Calculated properties

tetragonal AlRh₂O₆ (P4₂/mnm)
functional: r²SCAN
theoretical VBM–CBM gap: 0.0 eV

tetragonal La₃W₂N₆ (I4/mmm), (101) surface, 3.9 Å thick layer
functional: HSE
theoretical VBM–CBM gap: 0.0 eV